Simulation summary

We ran r²SCAN on Ge3IrMn2Sc3 (space group Amm2, no. 38) and found that its Mn spin moment magnitude (with SOC) is 3.58 μ_B.